DFT results

| compound | functional | remark | result |
|---|---|---|---|
| tetragonal InGaP2(100) [zincblende (110)]/cubic InP(110) interface | r2SCAN+rVV10 | - | interface separation work (W_sep) 1.78 J/m²; d_min across the interface 2.38 Å; interface dipole Δ 0.23 eV |
| cubic SrF2(110)/orthorhombic Si2CN4(100) interface | r2SCAN+rVV10 | - | interface separation energy 0.985 J/m²; minimum atom–atom distance between film and substrate 1.64 Å; interface dipole Δ -1.69 eV |
| cubic LiCl(100)/orthorhombic GeSe(100) interface | r2SCAN+rVV10 | - | interface separation energy 0.249 J/m²; minimum atom–atom distance between film and substrate 3.36 Å; interface dipole Δ 0.00830 eV |
| tetragonal Mo3B2(100)/anti-ThCr2Si2-type La2BiO2(103) interface | r2SCAN+rVV10 | - | interface separation energy 1.98 J/m²; minimum atom–atom distance between film and substrate 2.04 Å; work function difference (film minus the substrate) 0.961 eV |
| cubic CdSe(110)/trigonal Te(10-10) interface | r2SCAN+rVV10 | - | interface separation energy 0.44 J/m²; minimum atom–atom distance between film and substrate 3.18 Å; interface dipole Δ 0.59 eV |
| P4/nmm InBi(001) on I41/amd LuVO4(110) | r2SCAN+rVV10 | this method failed a lab check: work of separation | interface separation energy 0.31 J/m² |
| Ag(001)/Mo-terminated MoB2(0001) | r2SCAN+rVV10 | - | work of interfacial separation per unit area 2.74 J/m²; adhesion energy Wad (capped at twice the metal's surface energy) 2.59 J/m²; contact angle 0 °; interface spacing 2.33 Å |
| tetragonal MnGa(001)/trigonal Sm2O2S(01-11) interface, lattice match 3 | r2SCAN+rVV10 | this method failed a lab check: work of separation | interface separation energy 1.16 J/m² |
| tetragonal TaMoN(001)/cubic LaS(100) interface, lattice match 2 | r2SCAN+rVV10 | - | interface separation energy 1.17 J/m²; minimum atom–atom distance between film and substrate 2.70 Å; work function difference (film minus the substrate) 0.816 eV |
| orthorhombic CsCuO(100)/cubic HfO2(110) interface | r2SCAN+rVV10 | - | interface separation energy 0.977 J/m²; minimum atom–atom distance between film and substrate 2.04 Å; interface dipole Δ -1.22 eV |
| B1 NdTe(100)/cubic PmPo(100) interface | r2SCAN+rVV10 | - | interface separation energy 0.965 J/m²; minimum atom–atom distance between film and substrate 3.09 Å; work function difference (film minus the substrate) -0.350 eV |
| rhombohedral Y2C(0001)/FeSi-type PdGa(111) interface | r2SCAN+rVV10 | - | interface separation energy 3.31 J/m²; minimum atom–atom distance between film and substrate 2.89 Å; work function difference (film minus the substrate) -0.346 eV |
| face-centered cubic Pt(110)/chalcopyrite MgGeP2(110) interface | r2SCAN+rVV10 | this method failed a lab check: work of separation | interface separation energy 3.70 J/m² |
| rhombohedral RbHoS2(10-14)/cubic BaSnO3(110) interface | r2SCAN+rVV10 | - | interface separation energy 0.840 J/m²; minimum atom–atom distance between film and substrate 2.22 Å; interface dipole Δ -0.108 eV |
| β-Zr2N2S(0001)/palmierite-type Sr3V2O8(0001) interface | r2SCAN+rVV10 | - | interface separation energy 0.791 J/m²; minimum atom–atom distance between film and substrate 2.07 Å; interface dipole Δ 3.11 eV |
| orthorhombic Zr3AlN(010)/yellow TlI(010) interface | r2SCAN+rVV10 | this method failed a lab check: work of separation | interface separation energy 1.56 J/m² |
| Cu(001) on LiYF4(101) (scheelite structure) | r2SCAN+rVV10 | this method failed a lab check: a work of adhesion's change between two substrates | work of interfacial separation per unit area 0.48 J/m²; adhesion energy Wad (capped at twice the metal's surface energy) 0.48 J/m²; contact angle 140 ° |
| P42/mnm SnO2(100) on Pm-3m KZnF3(110) | r2SCAN+rVV10 | - | interface separation energy 1.63 J/m²; minimum atom–atom distance between film and substrate 1.93 Å; interface dipole Δ 1.16 eV |
| hexagonal Zr(10-11)/cubic YSb(100) interface | r2SCAN+rVV10 | - | interface separation energy 2.27 J/m²; minimum atom–atom distance between film and substrate 3.00 Å; work function difference (film minus the substrate) -0.25 eV |
| monoclinic TaSe3(001)/ilmenite-type CaSnO3(0001) interface | r2SCAN+rVV10 | this method failed a lab check: work of separation | interface separation energy 0.372 J/m² |
| Nb(110)/Ti2N(111) | r2SCAN+rVV10 | - | work of interfacial separation per unit area 3.69 J/m²; adhesion energy Wad (capped at twice the metal's surface energy) 3.69 J/m²; contact angle 60.6 °; interface spacing 2.19 Å |
| D8m W5Si3(100)/hexagonal AlN(10-10) interface | r2SCAN+rVV10 | this method failed a lab check: work of separation | interface separation energy 1.90 J/m² |
| body-centered cubic K(110)/cubic Ir(110) interface | r2SCAN+rVV10 | - | interface separation energy 1.53 J/m²; minimum atom–atom distance between film and substrate 3.36 Å; work function difference (film minus the substrate) -2.64 eV |
| rhombohedral NaInSe2(10-14)/cubic GaAs(100) interface, lattice match 2 | r2SCAN+rVV10 | - | interface separation energy 0.714 J/m²; minimum atom–atom distance between film and substrate 2.56 Å; interface dipole Δ -0.617 eV |
| P21/m HfS3(001) on F-43m AlAs(110) | r2SCAN+rVV10 | - | interface separation energy 0.25 J/m²; minimum atom–atom distance between film and substrate 3.38 Å; interface dipole Δ -0.06 eV |
| cubic TaN(100)/cubic Cs2TeBr6(100) interface | r2SCAN+rVV10 | this method failed a lab check: work of separation | interface separation energy 0.27 J/m² |
| Pm-3n Nb3Pt(111) on R-3m Ca2AsI(0001) | r2SCAN+rVV10 | this method failed a lab check: work of separation | interface separation energy 0.880 J/m² |
| Ta(110)/MoSi-terminated Mo3Si(001) | r2SCAN+rVV10 | this method failed its lab check | work of interfacial separation per unit area 4.84 J/m²; adhesion energy Wad (capped at twice the metal's surface energy) 4.84 J/m²; contact angle 46 ° |
| TiN(001) on CdF2(111) (fluorite structure) | r2SCAN+rVV10 | this method failed a lab check: a work of adhesion's change between two substrates | work of interfacial separation per unit area 1.25 J/m²; adhesion energy Wad (capped at twice the metal's surface energy) 1.25 J/m²; contact angle 107 ° |
| cubic V3Sn(110)/zinc-blende BN(110) interface | r2SCAN+rVV10 | this method failed a lab check: work of separation | interface separation energy 3.26 J/m² |
| B1 MgO(100)/orthorhombic Sb2Se3(101) interface | r2SCAN+rVV10 | - | interface separation energy 0.252 J/m²; minimum atom–atom distance between film and substrate 2.93 Å; interface dipole Δ 0.00575 eV |
| chalcopyrite AgAlTe2(110)/cubic InAs(110) interface, lattice match 2 | r2SCAN+rVV10 | - | interface separation work (W_sep) 0.45 J/m²; d_min across the interface 2.44 Å; interface dipole Δ 0.11 eV |